Crystal  Symmetry  Functional  Result
V₂NbBa₃O₉  Cm  r2SCAN+U  2p-projected electron count per O site in the occupied bands 5.1; oxygen 2p band centre (filled states only, valence band top at zero) -3.49 eV
RuSnMnO₆  P4₂nm  r2SCAN+U  4d-projected electron count per Ru site in the occupied bands 5.8; ruthenium 4d band centre (filled states only, valence band top at zero) -3.72 eV; 2p-projected electron count per O site in the occupied bands 4.9; oxygen 2p band centre (filled states only, valence band top at zero) -4.28 eV
TaFr₂Po₃O₁₂  R3̄m  r2SCAN  5d-projected electron count per Ta site in the occupied bands 2.3; occupied Ta 5d band centre relative to E_F -4.33 eV; 6p-projected electron count per Po site in the occupied bands 1.3; occupied Po 6p band centre relative to E_F -5.79 eV; 2p-projected electron count per O site in the occupied bands 4.9; occupied O 2p band centre relative to E_F -2.96 eV
Ba₄N  P1̄  r2SCAN+rVV10  5p-projected electron count per Ba site in the occupied bands 6.0; occupied Ba 5p band centre relative to E_F -14.30 eV; 2p-projected electron count per N site in the occupied bands 4.7; occupied N 2p band centre relative to E_F -2.05 eV
La2Fe2C2N  C2/m  r2SCAN  5d-projected electron count per La site in the occupied bands 1.9; occupied La 5d band centre relative to E_F -3.06 eV; 4f-projected electron count per La site in the occupied bands 0.2; occupied La 4f band centre relative to E_F -2.13 eV; 3d-projected electron count per Fe site in the occupied bands 6.5; occupied Fe 3d band centre relative to E_F -3.04 eV
Nb2V3Ge  P63/mmc  r2SCAN  4d-projected electron count per Nb site in the occupied bands 4.3; occupied Nb 4d band centre relative to E_F -1.77 eV; 3d-projected electron count per V site in the occupied bands 4.0; occupied V 3d band centre relative to E_F -1.44 eV; 4s-projected electron count per Ge site in the occupied bands 1.3; occupied Ge 4s band centre relative to E_F -9.60 eV
CuY₂Ge₄O₁₂  P1̄  r2SCAN+U  4d-projected electron count per Y site in the occupied bands 1.1; yttrium 4d band centre (filled states only, valence band top at zero) -2.77 eV; 3d-projected electron count per Cu site in the occupied bands 9.2; copper 3d band centre (filled states only, valence band top at zero) -3.00 eV; 4s-projected electron count per Ge site in the occupied bands 0.5; germanium 4s band centre (filled states only, valence band top at zero) -7.38 eV
Fe5GaAl2  I4/mmm  r2SCAN  3d-projected electron count per Fe site in the occupied bands 6.8; occupied Fe 3d band centre relative to E_F -2.67 eV; 4s-projected electron count per Ga site in the occupied bands 1.2; occupied Ga 4s band centre relative to E_F -7.66 eV; 4p-projected electron count per Ga site in the occupied bands 2.6; occupied Ga 4p band centre relative to E_F -4.10 eV